Computed values

ScTiIr in #62
functional: r2SCAN
nearest neighbours (Ti–Ir): 2.47 Å
nearest neighbours (Sc–Ir): 2.72 Å